Q: What does DFT (r2SCAN) give for the La-Ag-Sn compound LaAgSn2 (space group No. 63)?
A: The Ag–Sn nearest-neighbor distance is 2.64 Å and the La–Sn nearest-neighbor distance is 3.55 Å.